DFT results

| crystal | symmetry | theory | result |
|---|---|---|---|
| Mn3Cr(PO4)4 | Pm | r2SCAN+U | effective DOS Nv (T = 300 K) 3.5e+20 cm⁻³; valence-band separation Ev1 − Ev2 within the VBM spin channel 0.13 eV; energy separation between the spin-up and spin-down valence-band maxima 0.02 eV |
| CsCuNiF5 | Imma | r2SCAN+U | effective DOS Nv (T = 300 K) 3.1e+20 cm⁻³; valence-band separation Ev1 − Ev2 within the VBM spin channel 0.03 eV; energy separation between the spin-up and spin-down valence-band maxima 0.05 eV |
| K4La3UTe8 | R-3m | r2SCAN+rVV10 | effective DOS Nv (T = 300 K) 7e+20 cm⁻³; valence-band separation Ev1 − Ev2 within the VBM spin channel 0.00 eV; energy separation between the spin-up and spin-down valence-band maxima 1.36 eV |
| HgNpS2 | P-3m1 | r2SCAN+rVV10 | effective DOS Nv (T = 300 K) 4.4e+19 cm⁻³; valence-band separation Ev1 − Ev2 within the VBM spin channel 0.65 eV; energy separation between the spin-up and spin-down valence-band maxima 0.42 eV |
| AmCl3 | P6_3/m | r2SCAN | effective DOS Nv (T = 300 K) 7.9e+19 cm⁻³; valence-band separation Ev1 − Ev2 within the VBM spin channel 0.05 eV; energy separation between the spin-up and spin-down valence-band maxima 0.91 eV |
| Rb2NaMnO4 | P2_1/m | r2SCAN+U | effective DOS Nv (T = 300 K) 4.4e+20 cm⁻³; valence-band separation Ev1 − Ev2 within the VBM spin channel 0.00 eV; energy separation between the spin-up and spin-down valence-band maxima 1.15 eV |
| NaCrNpO6 | C2/c | r2SCAN | effective DOS Nv (T = 300 K) 1.8e+20 cm⁻³; valence-band separation Ev1 − Ev2 within the VBM spin channel 0.00 eV; energy separation between the spin-up and spin-down valence-band maxima 1.20 eV |
| Li2CrTc3O8 | R3m | r2SCAN+U | effective DOS Nv (T = 300 K) 1.5e+19 cm⁻³; valence-band separation Ev1 − Ev2 within the VBM spin channel 2.15 eV; energy separation between the spin-up and spin-down valence-band maxima 0.62 eV |
| TlMoF6 | C2/m | r2SCAN+U | effective DOS Nv (T = 300 K) 2.9e+20 cm⁻³; valence-band separation Ev1 − Ev2 within the VBM spin channel 1.73 eV; energy separation between the spin-up and spin-down valence-band maxima 1.51 eV |
| LiPdH2F8 | P-1 | r2SCAN+rVV10 | effective DOS Nv (T = 300 K) 8.3e+20 cm⁻³; valence-band separation Ev1 − Ev2 within the VBM spin channel 0.23 eV; energy separation between the spin-up and spin-down valence-band maxima 0.21 eV |
| Cs2TlTiBr6 | P-1 | r2SCAN+U+rVV10 | effective DOS Nv (T = 300 K) 1.3e+20 cm⁻³; valence-band separation Ev1 − Ev2 within the VBM spin channel 0.62 eV; energy separation between the spin-up and spin-down valence-band maxima 0.69 eV |
| RbMnHP3O10 | C2/c | r2SCAN+U | effective DOS Nv (T = 300 K) 1.5e+20 cm⁻³; valence-band separation Ev1 − Ev2 within the VBM spin channel 0.11 eV; energy separation between the spin-up and spin-down valence-band maxima 0.96 eV |
| HgPuV2O8 | C2/m | r2SCAN | effective DOS Nv (T = 300 K) 1.1e+21 cm⁻³; valence-band separation Ev1 − Ev2 within the VBM spin channel 0.04 eV; energy separation between the spin-up and spin-down valence-band maxima 1.08 eV |
| CsEuCl3 | Pm-3m | r2SCAN+rVV10 | effective DOS Nv (T = 300 K) 1.1e+21 cm⁻³; valence-band separation Ev1 − Ev2 within the VBM spin channel 0.00 eV |
| CaCu(CO3)2 | P-1 | r2SCAN | effective DOS Nv (T = 300 K) 1.1e+20 cm⁻³; valence-band separation Ev1 − Ev2 within the VBM spin channel 0.71 eV; energy separation between the spin-up and spin-down valence-band maxima 0.17 eV |
| Co(H2PO4)2·2H2O | P2_1/c | r2SCAN+U+rVV10 | effective DOS Nv (T = 300 K) 1.4e+21 cm⁻³; valence-band separation Ev1 − Ev2 within the VBM spin channel 0.03 eV |